Calculated properties

* GeSb₂Se₂Te₂, P_Te center (site 1 of 2) in a sheet, site fraction 1/8: r2SCAN+rVV10 (remark: doubtful) net spin moment of the cell 0.461 μB, largest spin moment on one atom 0.034 μB
* B-type Sc₂O₃ (C2/m), N_O center (site 2 of 5), site fraction 1/18: LDA net spin moment of the cell 1 μB, largest spin moment on one atom 0.696 μB
* Mo2S3Te (P3m1), neutral Mo vacancy (next to 3 S and 3 Te), 24-atom cell: HSEsol (remark: doubtful) net spin moment of the cell 0.000 μB